Ba5V5O14 in P-3m1 by PBEsol (remark: doubtful) => volume of the conventional unit cell (Z = 1) 337.4 Å³
WNa6N4 in #186 by r2SCAN => volume of the unit cell (22 atoms) 322.3 Å³, volume per atom 14.65 Å³
In4GaSb5 in Imm2 by PET-OMAD-S+D3(BJ) (machine-learned potential) => unit-cell volume 642.1 Å³, number of formula units Z 2
In5CuPd4 in #156 by PET-MAD-S 1.6 (machine-learned potential) => unit cell volume (Z = 1) 185.7 Å³, volume per atom 18.57 Å³
Zn2Cd2MgTe5 in #160 by LDA => unit cell volume (hexagonal axes) 926.8 Å³, number of formula units Z 3
BiNaO3 in #221 by r2SCAN => conventional cell volume (5 atoms) 70.70 Å³, volume per atom 14.14 Å³
CaCu2Se2 in P-3m1 by PBEsol => unit cell volume 95.11 Å³, number of formula units Z 1, volume per atom 19.02 Å³
RuLiO3 in #11 by LDA => cell volume V 108.6 Å³, number of atoms in the cell 10
CsZnInSe3 in Cmcm by r²SCAN+rVV10 => conventional cell volume (Z = 4) 686.2 Å³, volume per atom 28.59 Å³
SnGaPu in #191 by PBEsol => unit cell volume (Z = 2) 132.4 Å³
Os2Re6HfScHo2 in #156 by r2SCAN => unit cell volume (Z = 1) 210.2 Å³, volume per atom 17.52 Å³
Sn3PtSr in #42 by optB88-vdW => unit cell volume 554.6 Å³, number of formula units Z 4, volume per atom 27.73 Å³